Zr4Ca3SrO12 (space group #111)
functional: MACE-MPA-0+D3(BJ) (machine-learned potential)
cell volume V: 272.0 Å³
number of formula units Z: 1
volume per atom: 13.60 Å³

In3Ga (space group Cmmm)
functional: DFT-LDA
conventional cell volume: 184.9 Å³
number of formula units Z: 2
volume per atom: 23.11 Å³

PdTeI (space group #131)
functional: r2SCAN+rVV10
unit cell volume: 351.8 Å³
number of atoms in the cell: 12

AlLaTeO6 (space group #149)
functional: HSE06 hybrid DFT
volume of the unit cell: 116.0 Å³
number of atoms in the cell: 9

Sn2SiS6 (space group #72)
functional: r2SCAN+rVV10
unit-cell volume: 966.2 Å³
number of formula units Z: 4
volume per atom: 26.84 Å³

K2S3 (space group Pnma)
functional: PET-OMAD-S (machine-learned potential)
volume of the conventional unit cell: 522.7 Å³
number of atoms in the cell: 20

HfNi2Cu (space group I-4m2)
functional: r2SCAN meta-GGA
volume of the unit cell: 104.0 Å³
number of atoms in the cell: 8
volume per atom: 13.00 Å³

monoclinic HfO2 (space group P21/c)
functional: DFT (PBE)
cell volume V: 140.5 Å³
number of formula units Z: 4

CO2 (space group #166)
functional: PET-OMat-S+D3(BJ) (machine-learned potential)
volume of the conventional unit cell (hexagonal axes): 139.5 Å³
number of formula units Z: 3
volume per atom: 15.50 Å³

Ba3Sn2O7 (space group I4/mmm)
functional: rigid-ion Morse (force field)
volume of the unit cell (24 atoms): 369.9 Å³
volume per atom: 15.41 Å³

AlZnPSe (space group #31)
functional: r2SCAN+rVV10
volume of the conventional unit cell: 170.6 Å³
number of atoms in the cell: 8
volume per atom: 21.32 Å³

L12 SnPd3
functional: optB88-vdW
volume of the unit cell: 65.84 Å³
number of atoms in the cell: 4

Sn3GaPd2Sc3 (space group #174)
functional: HSE06 hybrid DFT
unit cell volume: 180.4 Å³
number of atoms in the cell: 9

Mo2FeKO8 (space group #164)
functional: DFT (PBEsol)
conventional cell volume (12 atoms): 197.5 Å³
volume per atom: 16.46 Å³

V2WRu5 (space group Pbam)
functional: r2SCAN meta-GGA
volume of the conventional unit cell (16 atoms): 224.2 Å³

calcium oxyapatite (Ca10O25P6)
functional: r2SCAN meta-GGA
unit-cell volume (Z = 1): 530.5 Å³

AlZn4 (space group #65)
functional: DFT (PBEsol)
cell volume V (Z = 2): 160.5 Å³

Ge2InGaTe5 (space group #156)
functional: rev-vdW-DF2
unit-cell volume (Z = 1): 254.1 Å³

B4NP3 (space group #156)
functional: DFT (PBEsol)
conventional cell volume (8 atoms): 81.38 Å³

In4PAs3 (space group #160)
functional: GFN1-xTB (tight binding)
unit-cell volume (hexagonal axes): 664.0 Å³
number of atoms in the cell: 24

Ga2TiHf3Si4 (space group #8)
functional: DFT (PBEsol)
unit-cell volume: 322.0 Å³
number of formula units Z: 2

Ca2PoI2 (space group #166)
functional: rev-vdW-DF2
unit-cell volume (hexagonal axes): 567.0 Å³
number of atoms in the cell: 15

TaNb2S2Se4 (space group P3m1)
functional: rVV10
volume of the unit cell (9 atoms): 196.2 Å³

hexagonal close-packed Ta
functional: PET-OMAD-S (machine-learned potential)
cell volume (2 atoms): 36.29 Å³